When Ni4IrPd3 (201) in P4/mmm is calculated with r2SCAN meta-GGA, the electron work function is 4.8 eV.